According to r²SCAN, monoclinic ZrMnFe (Pm, #6) has a V/N of 15.5 Å³/atom.